First-principles data

Formula, Symmetry, Functional, Result
Al3Ni2Co3Ti2, "P4mm, no. 99", DFT (PBEsol), unit cell volume 119.8 Å³; number of formula units Z 1; volume per atom 11.98 Å³
La2YLuPSbBi2, "Pm, no. 6", PET-OMAD-S (machine-learned potential), unit cell volume 241.7 Å³; number of atoms in the cell 8
ZnV2O6, P42/mnm, r2SCAN+rVV10, unit cell volume (Z = 2) 176.6 Å³
Ag2Cu3Sr, "Imm2, no. 44", r2SCAN+SOC, unit cell volume (Z = 2) 217.9 Å³
TiCrO4, "C2/m, no. 12", r2SCAN+U, unit cell volume (Z = 4) 275.5 Å³
Sc3TiPd4, I4/mmm, PET-MAD-S 1.6 (machine-learned potential), unit cell volume 277.2 Å³; number of formula units Z 2
monoclinic neodymium dititanate, "P2_1, no. 4", DFT (LDA), unit cell volume 521.8 Å³; number of formula units Z 4; volume per atom 11.86 Å³
Pt7Cu5, "P3m1, no. 156", PET-OMat-S (machine-learned potential), unit cell volume 171.4 Å³; number of formula units Z 1; volume per atom 14.28 Å³
La2N2S, "C2/c, no. 15", DFT (r2SCAN), unit cell volume (20 atoms) 383.0 Å³
Zr2HfN3, "I4/mmm, no. 139", MACE-MPA-0 (machine-learned potential), unit cell volume 144.7 Å³; number of atoms in the cell 12; volume per atom 12.06 Å³
Cr2Sc4O9, "P-3c1, no. 165", r2SCAN+U, unit cell volume (30 atoms) 330.9 Å³
Y3NiLiCuAl3, P-62c, DFT (PBEsol), unit cell volume 340.3 Å³; number of formula units Z 2
Be2Ta3, "P4/mbm, no. 127", DFT (PBE), unit cell volume (Z = 2) 142.1 Å³
Ba3BiN6, Pm-3, DFT (r2SCAN), unit cell volume 312.8 Å³; number of formula units Z 1
Mg6GeO8, "Fm-3m, no. 225", DFT (PBEsol), unit cell volume 592.7 Å³; number of atoms in the cell 60
PtPdHf10, "C2/m, no. 12", PET-OMAD-S (machine-learned potential), unit cell volume (Z = 2) 484.9 Å³; volume per atom 20.21 Å³
titanium nitride bromide (TiNBr), "R-3m, no. 166", PET-OMat-S+D3(BJ) (machine-learned potential), unit cell volume (hexagonal axes) 287.7 Å³; number of atoms in the cell 18
ZrCe5N6, "C2/m, no. 12", DFT (r2SCAN), unit cell volume (Z = 2) 371.5 Å³
La2Pt3InSi4, P-4m2, DFT (r2SCAN), unit cell volume 190.7 Å³; number of formula units Z 1
Pd2NiCo, "P4/mmm, no. 123", DFT (r2SCAN), unit cell volume (4 atoms) 51.92 Å³; volume per atom 12.98 Å³
Al2CuCo, "P4/mmm, no. 123", DFT (r2SCAN), unit cell volume (Z = 1) 48.56 Å³
Ga3Al2P4As, Cm, DFT (r2SCAN), unit cell volume (20 atoms) 416.0 Å³
Hf2CsAs3, "P-3m1, no. 164", r2SCAN+rVV10, unit cell volume 151.3 Å³; number of atoms in the cell 6
theta-Al2O3, C2/m, DFT (PBEsol), unit cell volume 188.5 Å³; number of atoms in the cell 20; volume per atom 9.425 Å³